Simulation summary

At the DFT (r2SCAN) level, monoclinic Ti2PdZn8 [C2/m] shows an elastic stiffness constant C44 of 63.1 GPa, an elastic stiffness constant C55 of 28.7 GPa, an elastic stiffness constant C66 of 62.0 GPa, an elastic stiffness constant C15 of -22.0 GPa, an elastic stiffness constant C25 of -4.6 GPa and an elastic stiffness constant C35 of 28.9 GPa.

According to r²SCAN+rVV10, Cs3InS3 [C2/m] has a phonon cut-off frequency ν_max of 347 cm-1, a maximum longitudinal phonon frequency at the Gamma point of 347 cm-1, a mean vibrational frequency of 123 cm-1, a Θ_D from the first moment of the phonon DOS of 237 K, a largest phonon DOS gap of 55 cm-1 and a zero-point energy of 23.0 meV/atom.

At the DFT (PBEsol) level, tetragonal Ti5Mn4Ga [P4/mmm] (remark: the magnetic order is undecided) shows a largest site-resolved magnetic moment of 0.77 μB, a magnetisation μ_0M of 0.11 T, a magnitude of the spin polarisation of the Fermi-level density of states of 28 % and a ferromagnetic stabilization energy relative to the lowest competing magnetic order of 0.0 meV per magnetic atom.

According to r²SCAN+rVV10, Ga2Se2S [Imm2] has an elastic stiffness constant C11 of 101 GPa, an elastic stiffness constant C12 of 5.9 GPa, an elastic stiffness constant C13 of 22.1 GPa, an elastic stiffness constant C22 of 94.9 GPa, an elastic stiffness constant C23 of 24.2 GPa and an elastic stiffness constant C33 of 49.5 GPa.

According to r²SCAN+rVV10 with HSE06 band edges, a chromium atom occupying an aluminum lattice site in monoclinic Cs3Al2Sb3 [P2_1/m] (remark: further charges may be stable) has a no-phonon line energy for hole trapping by the defect in charge state -1 of 0.73 eV, an E_rel (h⁺ capture at q = -1) of 0.21 eV, an average phonon energy for hole capture in charge state -1 of 20 meV, a lower bound on the Huang–Rhys factor S for hole capture in charge state -1 of 10.7, a classical energy barrier for hole capture by multiphonon emission at charge -1 of 0.33 eV and a PL peak position for radiative hole capture by the -1 charge state of 0.52 eV.

According to the study of adsorption in HSE06 (starting from r²SCAN+rVV10's structures), the (103) surface of monoclinic ordered Sb2Se1.5S1.5 [P2_1/m] has an adsorption energy E_ads of CO calculated with the HSE06 hybrid functional of -0.01 eV.

According to r²SCAN+rVV10 with HSE06 band edges, an antimony atom occupying a tin lattice site in orthorhombic Cu2CdSnTe2S2 [Fmm2] has a transition level ε(+/0) measured from the VBM of 0.27 eV, a transition level ε(+/0) measured down from the CBM of 0.29 eV, a transition level ε(0/-) measured from the VBM of 0.47 eV and a transition level ε(0/-) measured down from the CBM of 0.09 eV.

At the r²SCAN+rVV10 level, monoclinic ordered TlSn0.5Ge0.5Br3 [P2_1/c] shows a mean atoms-in-molecules (AIM) basin volume for Tl of 31.4 Å^3, a mean atoms-in-molecules (AIM) basin volume for Sn of 22.6 Å^3, a mean atoms-in-molecules (AIM) basin volume for Ge of 17.4 Å^3 and a mean atoms-in-molecules (AIM) basin volume for Br of 36.4 Å^3.

At the r²SCAN with HSE06 band edges level, the bismuth vacancy in tetragonal Ti2Ni2AlBi [I-42d] (in the growth that favours it most) shows a defect formation enthalpy with the Fermi energy at midgap of 3.97 eV.

According to DFT (r2SCAN), orthorhombic Hf3CN2 [Immm] has an imaginary part of the interband dielectric function at 0.5 eV of 49, an imaginary part of the interband dielectric function at 0.75 eV of 11, an imaginary part of the interband dielectric function at 1 eV of 10, an imaginary part of the interband dielectric function at 1.25 eV of 7.7, an imaginary part of the interband dielectric function at 1.5 eV of 3.4 and an imaginary part of the interband dielectric function at 2 eV of 1.9.

At the r²SCAN+rVV10 level, NbNiSe5 [Cmcm] shows an abs. cross section per particle volume (small sphere in water, 400–700 nm) of 17 μm²/μm³ and an abs. cross section per particle volume (small sphere in water, 700–1350 nm) of 5.4 μm²/μm³.

At the r²SCAN+rVV10 level, monoclinic YbICl2 [C2/m] shows a formation enthalpy of -2.1 eV per atom.

At the HSE06+SOC level, electrons in CsAs4F13 [I-4] shows a Seebeck coefficient at 600 K and a carrier concentration of 1e+18 cm⁻³ of -706 uV/K, a Seebeck coefficient at 600 K and a carrier concentration of 1e+19 cm⁻³ of -508 uV/K, a Seebeck coefficient at 600 K and a carrier concentration of 1e+20 cm⁻³ of -309 uV/K and a Seebeck coefficient at 600 K and a carrier concentration of 1e+21 cm⁻³ of -109 uV/K.

According to DFT (r2SCAN), the (10-12) surface of hexagonal RbPbIO6 [P6_322] (O termination above O and 2 O) has an energy of occupied surface states above the valence band maximum of 1.17 eV, an onset of empty surface states below the bulk CB edge of 0.24 eV and an azimuthally averaged tensile surface stress of 0.1 N/m.

According to r²SCAN+rVV10 with HSE06 band edges, a fluorine atom occupying a selenium lattice site in tetragonal In2TeSe4 [I4/m] (in the growth that favours it most) has a defect formation enthalpy with the Fermi energy at midgap of 1.24 eV.

According to r²SCAN+rVV10, orthorhombic Na2PtBr5 [Cmcm] has a zz component of the Na electric-field-gradient tensor in its principal axis system of 0.80 ×10²¹ V/m², an EFG asymmetry parameter η at the Na site of 0.10, an absolute value of eQV_zz/h at the sodium nucleus of 2.01 MHz and a position of the highest-frequency peak in the sodium NQR spectrum of 1.01 MHz.

According to PET-OMAD-S (machine-learned potential), tetragonal Ti3Pt2Ga [P4/mmm] has a bulk modulus B of 155 GPa.

According to LAK, orthorhombic Nb2Pt3 [Immm] has a D(E) averaged from about 0.2 eV below to about 0.2 eV above E_F of 0.554 states/eV per atom.

According to DFT-LDA, tetragonal Zr2Ti3WC6 [P4/mmm] (remark: doubtful: it includes the strain energy of another functional's geometry) has a formation enthalpy of -0.8 eV per atom.

At the hybrid DFT (HSE06) level, cubic Fr2NaTlCl6 [Fm-3m] shows a computed smallest direct band-gap energy E_g,dir of 3.16 eV, a computed energy gap including spin-orbit interaction of 3.14 eV and a computed smallest same-k valence-to-conduction gap with SOC of 3.14 eV.

At the DFT (r2SCAN) level, trigonal TlAgZnF6 [P-31c] (at 300 K) shows a κ_lat of 0.94 W/(m·K), a lattice thermal conductivity κ_l in the absence of isotopic disorder of 0.94 W/(m·K), a phonon thermal conductivity κ_ph in grains of size 100 nm of 0.87 W/(m·K), a phonon thermal diffusivity of 0.38 mm²/s, a volumetric heat capacity at constant volume of 2.48 MJ/(m³ K) and a specific-heat-weighted anharmonic phonon linewidth in percent of frequency of 7.9.

According to DFT (r2SCAN), the (001) surface of Lu5Ir2 [C2/c] (7.0 Å film) has a work function of 3.3 eV.

At the PET-OMAD-S (machine-learned potential) level, monoclinic MgAlGaSe4 [P2] (2 + 2 superlattice) shows a bulk modulus B of 40 GPa.

At the DFT (r2SCAN) level, rock-salt YS shows a reflectivity for light of wavelength 450 nm of 45 %, a reflectivity for light of wavelength 550 nm of 80 %, a reflectivity for light of wavelength 633 nm of 87 % and a reflectivity for light of wavelength 650 nm of 88 %.